DFT results

Mo2 O8 Pb1 Sr1 (space group I-4, No. 82); HSE06+BSE; energy of the first bright exciton 3.706 eV; RI at 589 nm (incl. excitons) 2.268